DFT results

## Au(111)/GeO$_2$(100) (rutile type) interface
r²SCAN+rVV10 results
interfacial separation: 2.64 Å

## Rh(001) on LaScO3(100) (orthorhombic perovskite structure)
r²SCAN+rVV10 results
interfacial separation: 1.59 Å